When Ba2InO3F (1 0 0) (P4/nmm, #129) (outermost layer Ba2InO3F, subsurface Ba2InO3F) is calculated with DFT-r2SCAN, the bulk CBM minus lowest unoccupied surface-state energy is 1.09 eV and the mean of the two principal surface stresses (tension positive) is 0.8 N/m.